[G₀W₀@HSE06 with spin-orbit coupling] CsHgTe in Immm, orthorhombic: inversion energy by G0W0 (negative if inverted) = 1.49 eV, margin of the class by G0W0 = 1.49 eV